{"formula": "LuTa2Ru3", "sg": "P4/mmm", "xc": "PBEsol", "calculated band gap [eV]": 0.00}